compound & symmetry & method & share of the conduction edge's spins on one axis in HSE06 [%] & spin splitting at the conduction edge in HSE06 [meV] & band gap with spin-orbit coupling in HSE06 [eV] & spin splitting at the valence edge in HSE06 [meV] & Rashba coefficient of the conduction edge in HSE06 [eV Å] & Rashba coefficient of the valence edge in HSE06 [eV Å] \\
\hline
PbAl2O4 & Ama2, #40 & HSE06 with spin-orbit coupling & 61 & 10 & 5.01 & 1 & 0.21 & 0.04 \\